Calculations on CrAgO3F in C2/m, #12 with r2SCAN yield an energy above the convex hull of 18 meV atom⁻¹, a cohesive energy of the solid of 4.18 eV/atom and a calculated density of 4.27 g/cm³.
Calculations on Fr3BAs2 in C2/c, #15 with r2SCAN+rVV10 yield an energy above the convex hull of 0.0 meV atom⁻¹, a calculated density of 5.70 g/cm³ and an energy of formation including the spin-orbit interaction of -0.490 eV/atom.
Calculations on lithium orthoantimonate in P2/c, #13 with r2SCAN yield an energy above the convex hull of 0.0 meV atom⁻¹, a cohesive energy of the solid of 4.35 eV/atom, a calculated density of 4.55 g/cm³ and an energy of formation including the spin-orbit interaction of -2.017 eV/atom.
Calculations on Mn2Na3SbO6 in C2/m, #12 with r2SCAN+U yield an energy above the convex hull of 0.0 meV atom⁻¹, a calculated density of 4.69 g/cm³ and an energy of formation including the spin-orbit interaction of -1.963 eV/atom.
With r2SCAN+rVV10, we obtain for C10H7Br3N2O in P-1 an energy above the convex hull of 366 meV atom⁻¹, a cohesive energy of the solid of 4.80 eV/atom and a calculated density of 2.40 g/cm³.
Calculations on ScLiNa2F6 in P21/c, #14 with r2SCAN yield an energy above the convex hull of 12 meV atom⁻¹, a cohesive energy of the solid of 4.85 eV/atom and a calculated density of 3.02 g/cm³.
Calculations on BiK3Cl6 in P21/c, #14 with r2SCAN+rVV10 yield an energy above the convex hull of 21 meV atom⁻¹, a cohesive energy of the solid of 3.22 eV/atom, a calculated density of 2.92 g/cm³ and an energy of formation including the spin-orbit interaction of -1.860 eV/atom.
With r2SCAN, we obtain for V2NbSe4 in C2/m, #12 an energy above the convex hull of 104 meV atom⁻¹, a cohesive energy of the solid of 4.67 eV/atom and a calculated density of 6.00 g/cm³.